Simulation summary

According to DFT (PBEsol), zinc-blende AlP in F-43m (+2% uniaxial strain along [111]) has an atomic volume of 20.8 Å³ per atom.

At the r2SCAN's bands with HSE06's correction to the gap (with spin-orbit coupling) level, PbSb2O6-type CaO6Sb2 in P-31m, #162 (temperature: 300, carriers: electrons, doping: 19) shows a computed band-gap energy (incl. SOC) of 4.75 eV. As measured, it has a band gap of 3.6 eV (layered structure).

At the r2SCAN+rVV10 level, BaMn2O3 in Immm, #71 shows a calculated density of 5.93 g/cm^3 and a cohesive energy of 5.25 eV atom⁻¹.

At the r2SCAN+rVV10 level, BrINi in P63mc, #186 shows a calculated density of 5.60 g/cm^3, an E_compound − E_competing phases of 25 meV per atom and a cohesive energy of 3.11 eV atom⁻¹.